DFT results

Within r2SCAN meta-GGA, Pr3Zn11 (Immm) is found to have a superconducting energy gap in the absence of 4f moments of 0.20 meV, a superconducting gap spread without 4f moments of 32 %, a London penetration depth λ_L without 4f magnetic moments of 74 nm, a ξ (no 4f moments) of 280 nm, an electronic specific heat coefficient γ including electron-phonon enhancement of 22 mJ/(K² mol of formula units) and a D(E_F) including both spins of 0.41 per eV per atom.